Computed values

At the PET-OMAD-S (machine-learned potential) level, TaNb₅C₆ [P6̄m2] shows a unit cell volume (12 atoms) of 135.9 Å³.